First-principles data

Ti3SiN (space group Cmcm) was studied in r²SCAN, where its energy width ΔE of the hyperbolic window equals 0.00 eV and its ⟨ε2^inter⟩ (800–2500 nm) equals 32.
NbAu4Zn (space group P4/mmm) was studied in r²SCAN, where its energy width ΔE of the hyperbolic window equals 0.00 eV and its ⟨ε2^inter⟩ (800–2500 nm) equals 40.
Within r²SCAN, Sn2Ag2Y (space group P4/nmm) is found to have an energy width ΔE of the hyperbolic window of 0.25 eV and a ⟨ε2^inter⟩ (800–2500 nm) of 29.
GaRh5Mg6 (space group Immm) was studied in r²SCAN, where its energy width ΔE of the hyperbolic window equals 0.00 eV and its ⟨ε2^inter⟩ (800–2500 nm) equals 41.
Bi2SnGa2 (space group I4/mmm) was studied in r²SCAN+rVV10, where its energy width ΔE of the hyperbolic window equals 0.00 eV and its ⟨ε2^inter⟩ (800–2500 nm) equals 76.
Within r²SCAN, YPdCu (space group Cmcm) is found to have an energy width ΔE of the hyperbolic window of 0.00 eV and a ⟨ε2^inter⟩ (800–2500 nm) of 37.
Within r²SCAN, Au2Ag2Mg7 (space group Imm2) is found to have an energy width ΔE of the hyperbolic window of 0.00 eV and a ⟨ε2^inter⟩ (800–2500 nm) of 53.
Zn2Sn (space group Cmcm) was studied in r²SCAN, where its energy width ΔE of the hyperbolic window equals 0.00 eV and its ⟨ε2^inter⟩ (800–2500 nm) equals 75.
Mg3Ca7 (space group C2/m) was studied in r²SCAN, where its energy width ΔE of the hyperbolic window equals 0.00 eV and its ⟨ε2^inter⟩ (800–2500 nm) equals 28.
Within r²SCAN, Hf3Au4Al2 (space group C2/m) is found to have an energy width ΔE of the hyperbolic window of 0.00 eV and a ⟨ε2^inter⟩ (800–2500 nm) of 26.
Mg3Pd3In2 (space group Immm) was studied in r²SCAN, where its energy width ΔE of the hyperbolic window equals 0.00 eV and its ⟨ε2^inter⟩ (800–2500 nm) equals 45.
Within r²SCAN, ordered Hf0.5Ti1.5Zn (space group P4/mmm) is found to have an energy width ΔE of the hyperbolic window of 0.00 eV and a ⟨ε2^inter⟩ (800–2500 nm) of 40.
Cu3Sn (space group I4/mmm) was studied in r²SCAN, where its energy width ΔE of the hyperbolic window equals 0.00 eV and its ⟨ε2^inter⟩ (800–2500 nm) equals 31.
Within r²SCAN, CaV2B6 (space group Immm) is found to have an energy width ΔE of the hyperbolic window of 0.00 eV and a ⟨ε2^inter⟩ (800–2500 nm) of 30.
Al5Zr2Si (space group Pbam) was studied in r²SCAN, where its energy width ΔE of the hyperbolic window equals 0.00 eV and its ⟨ε2^inter⟩ (800–2500 nm) equals 49.
GaZnY (space group P63/mmc) was studied in r²SCAN, where its energy width ΔE of the hyperbolic window equals 0.07 eV and its ⟨ε2^inter⟩ (800–2500 nm) equals 35.
CaY2Cu2 (space group P4/mbm) was studied in r²SCAN, where its energy width ΔE of the hyperbolic window equals 0.00 eV and its ⟨ε2^inter⟩ (800–2500 nm) equals 42.
Within r²SCAN, Pd4La3Ca3 (space group Amm2) is found to have an energy width ΔE of the hyperbolic window of 0.00 eV and a ⟨ε2^inter⟩ (800–2500 nm) of 37.
Within r²SCAN, GaPdY (space group Pnma) is found to have an energy width ΔE of the hyperbolic window of 0.00 eV and a ⟨ε2^inter⟩ (800–2500 nm) of 41.
Within r²SCAN, Ga3Co2Y (space group P6/mmm) is found to have an energy width ΔE of the hyperbolic window of 0.00 eV and a ⟨ε2^inter⟩ (800–2500 nm) of 38.
Bi2CuCa (space group P4/nmm) was studied in r²SCAN+rVV10, where its energy width ΔE of the hyperbolic window equals 0.08 eV and its ⟨ε2^inter⟩ (800–2500 nm) equals 36.
AlAu6CuSr2 (space group C2/m) was studied in r²SCAN, where its energy width ΔE of the hyperbolic window equals 0.00 eV and its ⟨ε2^inter⟩ (800–2500 nm) equals 36.
Cu3Ca2 (space group Immm) was studied in r²SCAN, where its energy width ΔE of the hyperbolic window equals 0.00 eV and its ⟨ε2^inter⟩ (800–2500 nm) equals 32.
Within r²SCAN, ordered BaMg0.8Zn0.2 (space group P4/mmm) is found to have an energy width ΔE of the hyperbolic window of 0.00 eV and a ⟨ε2^inter⟩ (800–2500 nm) of 22.